Simulation summary

crystal, symmetry, method, mean linear thermal expansion at 300 K by a learned potential [10⁻⁶/K], mean linear thermal expansion from 300 to 1000 K by a learned potential [10⁻⁶/K], mean Grüneisen parameter at 300 K by a learned potential, thermal pressure coefficient at 300 K by a learned potential [MPa/K], thermal expansion along a at 300 K by a learned potential [10⁻⁶/K], thermal expansion along b at 300 K by a learned potential [10⁻⁶/K]
rhombohedral SrNi12B6, #166, "a learned potential, quasi-harmonic to first order, on a structure that the potential relaxed and DFT didn't", 9.3, 10.6, 1.48, 4.94, 9.8, 9.8
hexagonal La3HfSb5, #193, "a learned potential, quasi-harmonic to first order, on a structure that the potential relaxed and DFT didn't", 10.2, 10.4, 1.49, 2.16, 10.4, 10.4